Computed values

r2SCAN + SOC gives electrons in the conduction band of pyrochlore Tl2Pt2O7 (remark: The undoped crystal's own electrons and holes change the coefficient by 10 μV/K or more up to 10¹⁸ per cm³ at 900 K, and the second set's often at heavier doping and lower temperature too. Those values hang on the gap, and on giving electrons and holes the same relaxation time. r2SCAN usually makes a gap too narrow. HSE06 gives these bands a gap of 1.70 eV) a highest power factor over relaxation time (300 K) of 2.8 ×10¹⁰ W/(m K² s), a highest power factor over relaxation time (600 K) of 7.5 ×10¹⁰ W/(m K² s) and a highest power factor over relaxation time (900 K) of 13 ×10¹⁰ W/(m K² s).